Calculated properties

r2SCAN+rVV10 predicts that NbS$_3$-HP (300 K) has a median speed (heat carriers along the best direction) of 2.5 km/s and a median lifetime (heat carriers along the best direction) of 10 ps.